First-principles data

Q: What does r2SCAN with spin–orbit coupling give for Sr3Al2As4 in C2/c?
A: The undoped conductivity over relaxation time (900 K) is 0.00057 ×10¹⁸ per Ω m s.

Task: estimate the r2SCAN meta-GGA result for Ba1 Ga7 Zn5 in No. 44.
Answer: field gradient Vzz (Ba) -1.20 ×10²¹ V/m², field gradient's asymmetry (Ba) 0.47, quadrupole coupling size (Ba) 6.86 MHz and highest NQR line (Ba) 3.56 MHz

Task: estimate the r2SCAN meta-GGA result for Bi1 H3 O12 S3 in No. 173.
Answer: formation energy -1.32 eV per atom

Task: estimate the HISS result for the Ba1 Fe1 La1 O4 (1 0 0) surface in No. 107 (3.8 Å film).
Answer: calculated band gap 4.50 eV